Computed values

DFT (r2SCAN) run on CaAl3SiCON3 (R3m) finished: unit cell volume (hexagonal axes) = 332.7 Å³, number of atoms in the cell = 30, volume per atom = 11.09 Å³
DFT (PBEsol) run on Os2Ir (C2/m) finished: unit cell volume = 167.4 Å³, number of formula units Z = 4
PET-OMat-S (machine-learned potential) run on NiAgCu (P3m1) finished: unit cell volume (3 atoms) = 40.41 Å³, volume per atom = 13.47 Å³
hybrid DFT (HSE06) run on Cd2HgTe3 (Pmn2_1) finished: unit cell volume = 424.2 Å³, number of atoms in the cell = 12
PET-MAD-S 1.6 (machine-learned potential) run on Sr2NBr (R-3m) finished: unit cell volume (hexagonal axes) = 295.5 Å³, number of atoms in the cell = 12
DFT (r2SCAN) run on Sc4Rh (I4/m) finished: unit cell volume (10 atoms) = 216.0 Å³
DFT-LDA run on HfSi2O6 (C222) finished: unit cell volume = 299.9 Å³, number of atoms in the cell = 18
DFT (PBEsol) run on Hf (Fm-3m) finished: unit cell volume (4 atoms) = 86.04 Å³
DFT (r2SCAN) run on Sc3AlN2 (Cmcm) finished: unit cell volume = 340.3 Å³, number of formula units Z = 4, volume per atom = 14.18 Å³
MS2 run on L12 Ni3Mn (Pm-3m) finished: unit cell volume = 44.03 Å³, number of atoms in the cell = 4, volume per atom = 11.01 Å³
rVV10 run on bcc Ba finished: unit cell volume = 119.7 Å³, number of atoms in the cell = 2
MACE-MPA-0 (machine-learned potential) run on In2Al3As4P (Imm2) finished: unit cell volume = 498.9 Å³, number of atoms in the cell = 20
DFT (r2SCAN) run on MgGa2 (P6_3/mmc) finished: unit cell volume = 110.2 Å³, number of formula units Z = 2
r2SCAN+U run on Ni3Cr2V(PO4)6 (R3) finished: unit cell volume (hexagonal axes) = 1245 Å³, number of formula units Z = 3
DFT (PBEsol) run on La2Y2BiSb (Imma) finished: unit cell volume = 737.4 Å³, number of atoms in the cell = 24
HSE06+D3 run on Mo2(OH)Cl5 (Pm) finished: unit cell volume (Z = 1) = 185.2 Å³, volume per atom = 20.58 Å³
MACE-MPA-0 (machine-learned potential) run on CaBiO2I (Cmcm) finished: unit cell volume (Z = 4) = 443.2 Å³
r2SCANh run on Ta3O8 (Pmma) finished: unit cell volume = 587.0 Å³, number of formula units Z = 4
PET-MAD-S 1.6 (machine-learned potential) run on ThRhGa (P-62m) finished: unit cell volume = 182.5 Å³, number of atoms in the cell = 9, volume per atom = 20.28 Å³
GFN1-xTB (tight binding) run on InB5P6 (Amm2) finished: unit cell volume (24 atoms) = 421.3 Å³
SevenNet-0 (machine-learned potential) run on B2NAs (C2/m) finished: unit cell volume (Z = 4) = 187.5 Å³
hybrid DFT (HSE06) run on Ir2SnPb3 (Pn-3m) finished: unit cell volume = 279.2 Å³, number of atoms in the cell = 12
MACE-MPA-0 (machine-learned potential) run on Ru3Ir (Pmm2) finished: unit cell volume (4 atoms) = 55.97 Å³, volume per atom = 13.99 Å³
hybrid DFT (HSE06) run on Ag2TeS2Se (Cmc2_1) finished: unit cell volume = 660.7 Å³, number of formula units Z = 4, volume per atom = 27.53 Å³